Simulation summary

Ni2CoGa (C2/m) by r²SCAN -> ω_p 5.02 eV, √⟨v_F²⟩ 4.21 ×10⁵ m/s, electrical resistivity times electron MFP 10.8 ×10⁻¹⁶ Ω m², minimum unscreened plasma frequency 4.59 eV, Drude plasma energy (maximum over directions) 5.75 eV, product of resistivity and electron mean free path along the most favourable axis 8.92 ×10⁻¹⁶ Ω m²
SrBi2Se6 (P-31m) by mTASK -> N(E) within ~0.2 eV of E_F 0.438 states/eV per atom